Crystal	Space group	lab value	Method	Remark	Result
vanadium monoboride	I4<sub>1</sub>/amd	VB (CrB type, Cmcm): density 5.44 g/cm³ (pycnometry)	r²SCAN	-	density 5.72 g cm⁻³; E<sub>compound</sub> − E<sub>competing</sub> phases 11 meV per atom; atomisation energy per atom 6.34 eV per atom; density of states at the Fermi level 0.32 per eV per atom
K1 O8 Te2 V1	C2/m	-	r²SCAN	-	density 4.071 g cm⁻³; nearest-neighbor distance averaged over all atoms 1.935 angstrom; a 8.682 angstrom; length of lattice vector b 5.691 angstrom; c-axis lattice parameter 7.824 angstrom; ∠(a, c) of the conventional cell 92.71 degrees
Zr3CO4	C2/m	-	r2SCAN+rVV10	-	density 6.10 g cm⁻³; E<sub>compound</sub> − E<sub>competing</sub> phases 95 meV per atom; atomisation energy per atom 7.65 eV per atom; density of states at the Fermi level 0.02 per eV per atom
BaSb2Te4	P63mc	-	r2SCAN+rVV10	-	density 5.88 g cm⁻³; E<sub>compound</sub> − E<sub>competing</sub> phases 97 meV per atom; atomisation energy per atom 3.13 eV per atom
Ba5 O28 Ru9	P1	-	r²SCAN	-	density 5.21 g cm⁻³; E<sub>compound</sub> − E<sub>competing</sub> phases 12 meV per atom; atomisation energy per atom 5.16 eV per atom
cubic double perovskite barium yttrium niobate	-	density 6.11 g/cm³	r²SCAN	-	density 6.06 g cm⁻³; E<sub>compound</sub> − E<sub>competing</sub> phases -68 meV per atom; atomisation energy per atom 6.56 eV per atom
amorphous Si76Ca24 oxynitride with 18% N	-	-	r2SCAN+rVV10	a learned potential made the glass	density 2.70 g cm⁻³
As7 P1 Te6	Pm	-	rev-vdW-DF2	-	density 6.133 g cm⁻³; nearest-neighbor distance averaged over all atoms 2.739 angstrom; a 6.922 angstrom; length of lattice vector b 4.009 angstrom; c-axis lattice parameter 13.10 angstrom; ∠(a, c) of the conventional cell 100.4 degrees
Ba2ZnNiO5	Imma	-	r2SCAN+U	-	density 6.16 g cm⁻³
tin niobate	Pmm2	-	r²SCAN	-	density 5.19 g cm⁻³; atomisation energy per atom 6.20 eV per atom
Si2 Zn1 Zr2	Pmmn	-	r²SCAN	-	density 5.76 g cm⁻³; E<sub>compound</sub> − E<sub>competing</sub> phases 155 meV per atom; atomisation energy per atom 5.07 eV per atom; density of states at the Fermi level 0.57 per eV per atom
Ge8 S1 Se5 Sn2 Te4	Amm2	-	r²SCAN	-	density 5.690 g cm⁻³; nearest-neighbor distance averaged over all atoms 2.663 angstrom; a 5.846 angstrom; length of lattice vector b 5.846 angstrom; c-axis lattice parameter 29.98 angstrom; average distance between each Se atom and its closest neighbour 2.556 angstrom
N5 Nb1 Ni1 Ti2	Cm	-	r²SCAN	-	density 5.51 g cm⁻³; E<sub>compound</sub> − E<sub>competing</sub> phases 107 meV per atom; atomisation energy per atom 6.03 eV per atom
Ir5 O28 Y11	P1	-	r²SCAN	-	density 7.09 g cm⁻³
Hf1 Se1 Ta1	P4/nmm	-	r2SCAN+D4	-	density 12.02 g cm⁻³; E<sub>compound</sub> − E<sub>competing</sub> phases 434 meV per atom; density of states at the Fermi level 0.67 per eV per atom
Bi2 S2 Se1	R-3m	-	r2SCAN+D4	-	density 6.80 g cm⁻³; E<sub>compound</sub> − E<sub>competing</sub> phases 42 meV per atom
SrZnB2O5	C2	-	r²SCAN	-	density 3.98 g cm⁻³; E<sub>compound</sub> − E<sub>competing</sub> phases 18 meV per atom; atomisation energy per atom 5.90 eV per atom
amorphous In47Sn28Al18Zn7 oxide	-	-	r2SCAN+rVV10	a learned potential made the glass	density 6.178 g cm⁻³; elastic modulus 116.391 GPa; mean number of nearest neighbours around a cation 5.449; average bond length 2.069 angstrom; energy of formation -2.006 eV per atom
Al2 S2 Te1	Cc	-	r²SCAN	-	density 3.23 g cm⁻³; E<sub>compound</sub> − E<sub>competing</sub> phases 76 meV per atom; atomisation energy per atom 4.03 eV per atom
Pd4 Rb1 S2	Cmmm	-	r²SCAN	-	density 6.89 g cm⁻³; E<sub>compound</sub> − E<sub>competing</sub> phases 36 meV per atom; atomisation energy per atom 3.81 eV per atom; density of states at the Fermi level 0.83 per eV per atom
Ga2 Gd4 O9	P2<sub>1</sub>/c	-	r²SCAN	-	density 6.98 g cm⁻³; E<sub>compound</sub> − E<sub>competing</sub> phases 27 meV per atom; atomisation energy per atom 6.35 eV per atom
Ca3 O1 Zn1	Pm-3m	-	r²SCAN	-	density 3.02 g cm⁻³; E<sub>compound</sub> − E<sub>competing</sub> phases 55 meV per atom; atomisation energy per atom 3.45 eV per atom; density of states at the Fermi level 0.52 per eV per atom
Al5 La2 Pd4	Fmmm	-	r²SCAN	-	density 6.50 g cm⁻³; E<sub>compound</sub> − E<sub>competing</sub> phases 32 meV per atom; atomisation energy per atom 4.69 eV per atom; density of states at the Fermi level 0.37 per eV per atom
zirconium diarsenide	Pnma	-	r²SCAN	-	density 6.95 g cm⁻³; E<sub>compound</sub> − E<sub>competing</sub> phases -72 meV per atom; atomisation energy per atom 4.76 eV per atom; density of states at the Fermi level 0.12 per eV per atom